{"formula": "Al22Zn7O40", "sg": "P1", "xc": "r2SCAN", "computed band-gap energy [eV]": 4.22}